DFT results

Calculations on zirconium titanate (space group Pca2_1) with r2SCAN with the gap of HSE06, with independent particles yield a film's extinction coefficient k at 365 nm of 0.00 and a film's refractive index n at 365 nm of 2.43.